Calculated properties

compound, symmetry, case, theory, average volume per atom [A^3/atom]
V2W2MoO14, Pmmn, -, r²SCAN+rVV10, 13.2
triclinic Zn4Si3GeO12, "P-1, no. 2", at 2.5 GPa, DFT (PBEsol), 8.5